1. Co$_{6}$NiCu$_{5}$ [Pm], Mn replacing Co (site 3 of 6), 1 out of 12: r2SCAN density of states within about 0.4 eV of the Fermi level 0.682 states/eV per atom, spin polarisation near the Fermi level -56.86 %, net spin moment of the cell 25.26 μB, largest spin moment on one atom 3.554 μB
2. TiMo$_{3}$S$_{7}$Te [P3m1], Sc replacing Mo (site 3 of 3), 1 out of 9: rVV10 density of states within about 0.4 eV of the Fermi level 0.367 states/eV per atom, spin polarisation near the Fermi level 14.26 %, net spin moment of the cell 1.722 μB, largest spin moment on one atom 0.383 μB
3. RhPtNi$_{2}$Cu$_{4}$ [Fmm2]: r²SCAN-L density of states within about 0.4 eV of the Fermi level 0.959 states/eV per atom, spin polarisation near the Fermi level -29.59 %, largest spin moment on one atom 0.563 μB
4. diiron boride [I4/mcm], Ti replacing Fe, 1 out of 16: SOGGA density of states within about 0.4 eV of the Fermi level 0.859 states/eV per atom, spin polarisation near the Fermi level -9.28 %, net spin moment of the cell 22.88 μB, largest spin moment on one atom 1.842 μB